| Crystal | Space group | Theory | Conventional cell volume (6 atoms) [Å³] |
|---|---|---|---|
| KNaO | P4/nmm | DFT (r2SCAN) | 97.14 |